DFT results

According to LDA, rhombohedral SnY$_{2}$C (R-3m) has an average DOS within approximately ±0.2 eV of the Fermi level of 0.340 states/eV per atom and a Fermi velocity averaged over the Fermi surface of 5.652 10⁵ m/s.

According to LDA, rock-salt InSe (Fm-3m) (+3% uniaxial strain parallel to [001]) has an average DOS within approximately ±0.2 eV of the Fermi level of 0.442 states/eV per atom, a Fermi velocity averaged over the Fermi surface of 9.035 10⁵ m/s, an E$_{strain}$ of 3.581 meV/atom and a tension-positive uniaxial stress of 1.480 GPa.

According to PBEsol, Au5Ga2Ge2 (C2/m) has an average DOS within approximately ±0.2 eV of the Fermi level of 0.368 states/eV per atom.

At the PBEsol level, tetragonal Pd$_{6}$NiZn (P4/mmm) shows an average DOS within approximately ±0.2 eV of the Fermi level of 1.467 states/eV per atom, a degree of spin polarisation around E$_{F}$ of -14.78 % and a maximum atom-resolved spin moment of 0.212 μB.